At the PET-OMAD-S (machine-learned potential) level, yttrium diboride (space group P6/mmm) (using the ScB2 cell parameters) shows a lowest ω_opt(Γ) (< 0 if imaginary) of 464.9 1/cm.

According to PET-OMAD-S (machine-learned potential), CaYGeH (space group P-6m2) has a lowest ω_opt(Γ) (< 0 if imaginary) of 103.8 1/cm.